Computed values

Formula, Symmetry, Functional, Remark, Result
LiY₂TlO, P4/mmm, DFT-HSE06, "without scattering by electrons; metallic, and in good metals electrons carry most of the heat; the lattice part leaves out scattering by electrons, so may be too high", lattice thermal conductivity along a at 300 K by the Boltzmann equation in HSE06 6.78 W/(m K); lattice thermal conductivity along b at 300 K by the Boltzmann equation in HSE06 6.78 W/(m K); lattice thermal conductivity along c at 300 K by the Boltzmann equation in HSE06 4.24 W/(m K); mean lattice thermal conductivity with one isotope of each element at 300 K by the Boltzmann equation in HSE06 5.96 W/(m K); lattice thermal conductivity in its best direction at 300 K by the Boltzmann equation in HSE06 6.78 W/(m K)
ordered In₀.₂₅Al₀.₇₅P, P4̄3m, DFT-HSE06, -, lattice thermal conductivity along a at 300 K by the Boltzmann equation in HSE06 36.30 W/(m K); lattice thermal conductivity along b at 300 K by the Boltzmann equation in HSE06 36.30 W/(m K); lattice thermal conductivity along c at 300 K by the Boltzmann equation in HSE06 36.30 W/(m K); free path beyond which half of the heat is carried at 300 K by the Boltzmann equation in HSE06 205.7 nm; mean lattice thermal conductivity with one isotope of each element at 300 K by the Boltzmann equation in HSE06 36.42 W/(m K); share of the heat-carrying phonons' scattering that is by four-phonon collisions at 300 K by the Boltzmann equation in HSE06 6.4 %